First-principles data

GeCN2 in P2/c / r2SCAN / conventional cell volume 138.0 Å³ / number of formula units Z 2
RhEu2Er in Pnma / PBE+U / conventional cell volume (16 atoms) 502.7 Å³
WO2F2 in Pmc21 / rev-vdW-DF2 / unit cell volume (Z = 2) 195.2 Å³
SrGaO4B in Pccn / r2SCAN / unit cell volume (Z = 8) 796.3 Å³ / volume per atom 14.22 Å³
KRb2CsH4 in Cmmm / r2SCAN / unit cell volume 434.7 Å³ / number of formula units Z 2
Al2SrSi2 in P-3m1 / PBEsol / volume of the conventional unit cell (Z = 1) 111.1 Å³
ordered Sn0.125Si0.875 in Cm / PBEsol / cell volume V 345.2 Å³ / number of atoms in the cell 16 / volume per atom 21.58 Å³
Nb2TaTi3Ge4 in Amm2 / r2SCAN / unit cell volume 325.4 Å³ / number of formula units Z 2 / volume per atom 16.27 Å³
AlCuAg in P3m1 / r2SCAN / unit-cell volume 44.28 Å³ / number of formula units Z 1 / volume per atom 14.76 Å³
Hf2N2Se in Immm / r2SCAN / volume of the conventional unit cell 174.8 Å³ / number of atoms in the cell 10 / volume per atom 17.48 Å³
OsMoV2 in Fm-3m / PBEsol / cell volume 217.9 Å³ / number of atoms in the cell 16
KZnP in P63/mmc / r2SCAN / unit-cell volume (6 atoms) 144.9 Å³
InCd2NaSe3S in Cm / PBEsol / volume of the conventional unit cell (Z = 2) 450.0 Å³ / volume per atom 28.13 Å³
TaCu3Se2Te2 in Cmm2 / PET-OMAD-S (machine-learned potential) / cell volume V 377.0 Å³ / number of formula units Z 2
Na2KAsO4 in I-42m / r2SCAN / volume of the conventional unit cell (Z = 2) 238.0 Å³ / volume per atom 14.87 Å³
Hg2Pd in P4/mmm / r2SCAN+rVV10 / unit cell volume (Z = 1) 65.31 Å³
GaAlRu2 in P4/mmm / r2SCAN / cell volume 53.49 Å³ / number of formula units Z 1
Al2FeVHf2 in Cmcm / r2SCAN / volume of the conventional unit cell 395.5 Å³ / number of formula units Z 4
B2PN in Amm2 / r2SCAN+rVV10 / unit cell volume (Z = 2) 99.06 Å³
InCdAgS3 in Cm / PBEsol / unit cell volume (Z = 2) 290.1 Å³
In4Pt3PdBa2 in P-4m2 / r2SCAN / unit cell volume 245.6 Å³ / number of atoms in the cell 10 / volume per atom 24.56 Å³
MnKF3 in I4/mcm / LDA (remark: not the ground state) / volume of the unit cell (20 atoms) 273.9 Å³
OsLi2P2 in P4/mbm / r2SCAN / conventional cell volume 140.3 Å³ / number of atoms in the cell 10
Al3BS6 in P1 / r2SCAN / cell volume V 201.2 Å³ / number of formula units Z 1
ZnGa4P4S in R3m / MACE-MPA-0 (machine-learned potential) / unit cell volume (hexagonal axes, 30 atoms) 623.5 Å³
PbSnZnTe3 in P3m1 / rev-vdW-DF2 / cell volume 181.5 Å³ / number of formula units Z 1
Ga2Ir7Sr3 in R-3m / r2SCAN / unit cell volume (hexagonal axes) 657.7 Å³ / number of formula units Z 3
Hf2Y2N3 in R-3m / r2SCAN / cell volume V (hexagonal axes) 317.1 Å³ / number of formula units Z 3 / volume per atom 15.10 Å³
TaRu3Ca2Ba6O18 in P3m1 / r2SCAN / unit cell volume (Z = 1) 447.9 Å³
InPd3Si4 in P-62m / r2SCAN / cell volume V 1388 Å³ / number of atoms in the cell 80
Cr3MnB8 in R-3m / r2SCAN / unit cell volume (hexagonal axes) 562.3 Å³ / number of atoms in the cell 72 / volume per atom 7.810 Å³
Ni4CoMn3 in Cmmm / MACE-MPA-0 (machine-learned potential) (remark: doubtful: it relaxed to a cell whose proportions differ from the given one's by over 8%) / cell volume 186.8 Å³ / number of formula units Z 2